## IrCa2H6 (space group Fm-3m)
r2SCAN meta-GGA results
total magnetic moment per formula unit: 0.00 μB